1. SrHCl in P4/nmm: DFT (PBEsol) mean linear thermal expansion coefficient at 300 K 19.83 10⁻⁶/K, mean Grüneisen parameter at 300 K 1.608, heat capacity at constant pressure at 300 K 56.58 J/(mol K), entropy at 298.15 K 77.04 J/(mol K)